[DFT-r2SCAN] Ca8P5Se (I-4): elastic constant (C11) = 107 GPa, elastic constant (C12) = 25.4 GPa, elastic constant (C13) = 24.2 GPa, elastic constant (C33) = 107 GPa, elastic constant (C44) = 25.0 GPa, elastic constant (C66) = 25.0 GPa
[DFT-r2SCAN] pseudobrookite Sc2TiO5: elastic constant (C11) = 295 GPa, elastic constant (C12) = 140 GPa, elastic constant (C13) = 116 GPa, elastic constant (C22) = 293 GPa, elastic constant (C23) = 90.1 GPa, elastic constant (C33) = 304 GPa
[DFT-r2SCAN] BaCa2Rh (Cmcm, no. 63): elastic constant (C44) = 11.4 GPa, elastic constant (C55) = 17.6 GPa, elastic constant (C66) = 13.8 GPa
[r2SCAN+U+rVV10] O1-NiO2 (P-3m1, no. 164): elastic constant (C11) = 401 GPa, elastic constant (C12) = 93.1 GPa, elastic constant (C13) = 23.9 GPa, elastic constant (C33) = 47.1 GPa, elastic constant (C44) = 13.8 GPa, elastic constant (C14) = -8.6 GPa
[DFT-r2SCAN] HfZrSn (P4/nmm, no. 129): elastic constant (C11) = 125 GPa, elastic constant (C12) = 102 GPa, elastic constant (C13) = 81.5 GPa, elastic constant (C33) = 218 GPa, elastic constant (C44) = 42.8 GPa, elastic constant (C66) = 73.1 GPa
[r2SCAN+rVV10] NdSe2 (P21/c, no. 14): elastic constant (C46) = 1.0 GPa
[DFT-r2SCAN] TiAgZnIn (P4mm, no. 99): elastic constant (C11) = 167 GPa, elastic constant (C12) = 63.0 GPa, elastic constant (C13) = 78.2 GPa, elastic constant (C33) = 137 GPa, elastic constant (C44) = 54.0 GPa, elastic constant (C66) = 43.4 GPa
[DFT-r2SCAN] Hf2Pt9In (P4/mmm): elastic constant (C11) = 330 GPa, elastic constant (C12) = 192 GPa, elastic constant (C13) = 190 GPa, elastic constant (C33) = 322 GPa, elastic constant (C44) = 114 GPa, elastic constant (C66) = 123 GPa
[DFT-r2SCAN] Cu2PSe3 (Imm2, no. 44): elastic constant (C44) = 41.2 GPa, elastic constant (C55) = 26.3 GPa, elastic constant (C66) = 21.6 GPa
[DFT-r2SCAN] Ca13Nb3Si8O36 (P1, no. 1): elastic constant (C44) = 57.0 GPa, elastic constant (C55) = 49.6 GPa, elastic constant (C66) = 55.5 GPa, elastic constant (C14) = 1.5 GPa, elastic constant (C15) = -3.3 GPa, elastic constant (C16) = -8.6 GPa
[DFT-r2SCAN] Sr10(PO4)6S (P-3): elastic constant (C15) = 0.8 GPa
[DFT-r2SCAN] Dy2ZrS5 (Pnma, no. 62): elastic constant (C11) = 133 GPa, elastic constant (C12) = 69.6 GPa, elastic constant (C13) = 56.8 GPa, elastic constant (C22) = 175 GPa, elastic constant (C23) = 59.4 GPa, elastic constant (C33) = 155 GPa
[DFT-r2SCAN] Y2CrZnAs2O2 (P-4m2, no. 115): elastic constant (C11) = 175 GPa, elastic constant (C12) = 59.0 GPa, elastic constant (C13) = 51.3 GPa, elastic constant (C33) = 112 GPa, elastic constant (C44) = 28.5 GPa, elastic constant (C66) = 60.7 GPa
[r2SCAN+rVV10] AuSbS3 (P21/c, no. 14): elastic constant (C11) = 31.3 GPa, elastic constant (C12) = 8.4 GPa, elastic constant (C13) = 13.8 GPa, elastic constant (C22) = 51.7 GPa, elastic constant (C23) = 11.1 GPa, elastic constant (C33) = 19.7 GPa
[DFT-r2SCAN] Ba2Ni4CuSi4 (C2/m, no. 12): elastic constant (C46) = -12.2 GPa
[r2SCAN+rVV10] MgZnTe2 (I-42d): elastic constant (C11) = 60.4 GPa, elastic constant (C12) = 37.2 GPa, elastic constant (C13) = 37.6 GPa, elastic constant (C33) = 57.6 GPa, elastic constant (C44) = 24.8 GPa, elastic constant (C66) = 23.3 GPa
[DFT-r2SCAN] VIrGa (P-62m): elastic constant (C11) = 387 GPa, elastic constant (C12) = 204 GPa, elastic constant (C13) = 95.1 GPa, elastic constant (C33) = 345 GPa, elastic constant (C44) = 79.1 GPa
[r2SCAN+rVV10 and HSE06] Gd(NO3)(OH)2 (P21): elastic constant (C44) = 27.9 GPa, elastic constant (C55) = 24.7 GPa, elastic constant (C66) = 51.2 GPa, elastic constant (C15) = -6.8 GPa, elastic constant (C25) = 1.6 GPa, elastic constant (C35) = -13.7 GPa
[DFT-r2SCAN] Sc6RhSb2 (P-62m, no. 189): elastic constant (C11) = 141 GPa, elastic constant (C12) = 55.9 GPa, elastic constant (C13) = 55.5 GPa, elastic constant (C33) = 116 GPa, elastic constant (C44) = 52.9 GPa
[DFT-r2SCAN] YPdPt4 (F-43m, no. 216): elastic constant (C11) = 282 GPa, elastic constant (C12) = 151 GPa, elastic constant (C44) = 91.9 GPa
[r2SCAN+rVV10] Ag6InBr12 (R-3, no. 148): elastic constant (C15) = 0.6 GPa
[DFT-r2SCAN] CaScNi2Ge2 (P-3m1, no. 164): elastic constant (C11) = 208 GPa, elastic constant (C12) = 66.0 GPa, elastic constant (C13) = 41.4 GPa, elastic constant (C33) = 119 GPa, elastic constant (C44) = 39.2 GPa, elastic constant (C14) = 9.0 GPa
[DFT-r2SCAN] Ti2NiIr (Fm-3m, no. 225) (remark: elastically unstable): elastic constant (C11) = 204 GPa, elastic constant (C12) = 210 GPa, elastic constant (C44) = 81.5 GPa
[DFT-r2SCAN] Cu7Ag (R-3m, no. 166): elastic constant (C11) = 237 GPa, elastic constant (C12) = 116 GPa, elastic constant (C13) = 98.9 GPa, elastic constant (C33) = 249 GPa, elastic constant (C44) = 42.9 GPa, elastic constant (C14) = -24.9 GPa